{"compound": "MnPd8Te2", "space_group": "C2/m", "method": "DFT (r2SCAN)", "nearest-neighbour bond length d(Pd–Te) [Å]": 2.61, "nearest-neighbour bond length d(Mn–Pd) [Å]": 2.72}
{"compound": "Sb2Se", "space_group": "P21/m", "method": "r2SCAN+rVV10", "nearest-neighbour bond length d(Sb–Se) [Å]": 2.66, "shortest Sb–Sb bond length [Å]": 2.82}
{"compound": "Tm2NCl3", "space_group": "C2/m", "method": "r2SCAN+rVV10", "nearest-neighbour bond length d(Tm–N) [Å]": 2.19, "nearest-neighbour bond length d(Tm–Cl) [Å]": 2.69}
{"compound": "KBa3NbO6", "space_group": "R-3c", "method": "DFT (r2SCAN)", "nearest-neighbour bond length d(Nb–O) [Å]": 2.02, "nearest-neighbour bond length d(K–O) [Å]": 2.63, "nearest-neighbour bond length d(Ba–O) [Å]": 2.75}
{"compound": "VMnCoIr", "space_group": "Pmmm", "method": "DFT (r2SCAN)", "nearest-neighbour bond length d(Mn–Co) [Å]": 2.55, "nearest-neighbour bond length d(V–Ir) [Å]": 2.55}
{"compound": "Ti2Ir", "space_group": "Cmcm", "method": "DFT (r2SCAN)", "nearest-neighbour bond length d(Ti–Ir) [Å]": 2.68}
{"compound": "Ti3Rh2Pd", "space_group": "P4/mmm", "method": "DFT (r2SCAN)", "nearest-neighbour bond length d(Ti–Rh) [Å]": 2.63, "nearest-neighbour bond length d(Ti–Pd) [Å]": 2.78}
{"compound": "V5MoRh2", "space_group": "Amm2", "method": "DFT (r2SCAN)", "shortest V–V bond length [Å]": 2.55, "nearest-neighbour bond length d(V–Mo) [Å]": 2.56, "nearest-neighbour bond length d(V–Rh) [Å]": 2.58}
{"compound": "Rb2Li2ThSe4", "space_group": "C2/m", "method": "r2SCAN+rVV10", "nearest-neighbour bond length d(Li–Se) [Å]": 2.56, "nearest-neighbour bond length d(Th–Se) [Å]": 2.90, "nearest-neighbour bond length d(Rb–Se) [Å]": 3.49}
{"compound": "Zr2B3", "space_group": "Cmcm", "method": "DFT (r2SCAN)", "shortest B–B bond length [Å]": 1.84, "nearest-neighbour bond length d(Zr–B) [Å]": 2.54}
{"compound": "NaTlSr2I6", "space_group": "R3", "method": "r2SCAN+rVV10", "nearest-neighbour bond length d(Na–I) [Å]": 3.18, "nearest-neighbour bond length d(Sr–I) [Å]": 3.24, "nearest-neighbour bond length d(Tl–I) [Å]": 3.39}
{"compound": "LaNi4Zn8", "space_group": "I4/mmm", "method": "DFT (r2SCAN)", "nearest-neighbour bond length d(Ni–Zn) [Å]": 2.49, "nearest-neighbour bond length d(La–Zn) [Å]": 2.99}
{"compound": "La3Cu2Au3", "space_group": "Cmcm", "method": "DFT (r2SCAN)", "nearest-neighbour bond length d(Cu–Au) [Å]": 2.60, "nearest-neighbour bond length d(La–Cu) [Å]": 3.11, "nearest-neighbour bond length d(La–Au) [Å]": 3.13}
{"compound": "MgCd2Br6", "space_group": "C2/m", "method": "r2SCAN+rVV10", "nearest-neighbour bond length d(Mg–Br) [Å]": 2.68, "nearest-neighbour bond length d(Cd–Br) [Å]": 2.77}
{"compound": "ErPtAs", "space_group": "P63/mmc", "method": "DFT (r2SCAN)", "nearest-neighbour bond length d(Pt–As) [Å]": 2.47, "nearest-neighbour bond length d(Er–Pt) [Å]": 2.99, "nearest-neighbour bond length d(Er–As) [Å]": 3.01}
{"compound": "Sc6MnBi2", "space_group": "P-62m", "method": "DFT (r2SCAN)", "nearest-neighbour bond length d(Sc–Mn) [Å]": 2.75, "nearest-neighbour bond length d(Sc–Bi) [Å]": 3.02}